Computed values

| compound | space group | system | functional | remark | conduction-band effective mass [m_e] | measured |
|---|---|---|---|---|---|---|
| 2H-SnS2 | - | +0.5% (0001) biaxial strain | PBE+D3(BJ) | - | 0.39 | - |
| rock-salt MgSe | Fm-3m | +3% uniaxial strain along [110] | r2SCAN | - | 0.31 | - |
| MgMnSeS | Pmm2 | - | r2SCAN | - | 0.79 | - |
| Ca2TiO4 | I4/mmm | - | r2SCAN | - | 0.65 | - |
| antiperovskite Ca3NBi | Pm-3m | - | LDA | - | 0.12 | - |
| 2H-SiC | - | shear strain of +2.25% between the [0001] and [11-20] directions | PBEsol | - | 0.35 | unstrained SiC (phase not stated): electron mass = 0.6 m_e (mean value) |
| In3P2As | I-4m2 | - | PBEsol | doubtful: the gap is so narrow that the bands may be inverted | 0.02 | - |
| rocksalt MgS | - | external pressure of 10 GPa | revTPSS | - | 0.35 | - |
| Cd2GeSiO6 | R3 | - | rSCAN | - | 0.25 | - |
| zincblende ZnSe | - | - | PBE | - | 0.09 | electron mass = 0.14 m_e (zincblende, 300 K) |
| CaZnC2O6 | R-3 | - | PBEsol | - | 1.02 | - |
| GaAlP2 | P3m1 | - | PBE+D3(BJ)+SOC | - | 0.29 | - |
| ScGa2AlN4 | Cmmm | - | r2SCAN+rVV10 | - | 0.22 | - |
| InAl2PAs2 | I-4m2 | -0.75% (001) biaxial strain | LDA | - | 0.12 | - |
| rock-salt CaSe | Fm-3m | +2.25% uniaxial strain along [001], other dimensions held | PBE | doubtful | 0.41 | - |
| InGa2Se2S | Cm | - | r2SCAN+rVV10 | - | 0.16 | - |
| c-In2O3 | - | - | r2SCAN | - | 0.19 | electron mass = 0.3 m_e (cubic) |
| Al2NP | Pmc2_1 | - | WC | - | 0.24 | - |
| CaF2 | Fm-3m | external pressure of 4 GPa | r2SCAN | - | 0.57 | - |
| double perovskite Sr2ZnTeO6 | I4/m | - | r2SCAN | - | 0.35 | - |
| matlockite-type PbFBr | - | - | WC | doubtful: it relaxed to a cell whose proportions differ from the given one's by over 8% | 0.39 | - |
| C | Fd-3m | -0.8% (001) biaxial strain | r2SCAN | - | 0.38 | unstrained C (diamond, Fd-3m): electron mass = 0.386 m_e (single crystal, conductivity, time-resolved cyclotron resonance) |
| Cu6SnWS8 | F-43m | - | r2SCAN | - | 0.25 | - |
| MgZnO2 | P-4m2 | - | PBE | - | 0.26 | - |
| half-Heusler TiNiSi | - | ε_[001] = +2.4%, uniaxial | PBEsol | doubtful | 0.90 | - |
| cubic CsPbBr3 | Pm-3m | - | LDA (VWN) | - | 0.20 | - |
| zincblende BP | F-43m | ε_[001] = +2.4%, uniaxial | PBEsol | - | 0.31 | unstrained BP (zincblende, F-43m): electron mass = 0.67 m_e (300 K) |
| YGa5N6 | P-3m1 | - | r2SCAN | - | 0.28 | - |
| O3-NaScO2 | - | +2% (0001) biaxial strain | PW91 | - | 1.30 | - |
| Li2PdO2 | Immm | -2.25% uniaxial strain along [010], other dimensions held | PBEsol | - | 0.82 | - |
| CdI2-type ZnH2O2 | - | - | PBE | - | 0.35 | - |
| Cd2TeS | Cm | - | PBE | - | 0.07 | - |